MnFe3 in Pm-3n was studied in SevenNet-l3i5 (machine-learned potential), where its unit cell volume equals 90.40 Å³, its number of formula units Z equals 2 and its volume per atom equals 11.30 Å³. LiAu3 in I4/mmm was studied in r²SCAN, where its unit cell volume equals 131.4 Å³ and its number of atoms in the cell equals 8. NbIr in Pmma was studied in PET-OMAD-S (machine-learned potential), where its unit cell volume equals 62.45 Å³ and its number of formula units Z equals 2. HfZrMoTe6 in P3m1 was studied in BEEF-vdW, where its unit cell volume equals 268.9 Å³ and its number of atoms in the cell equals 9.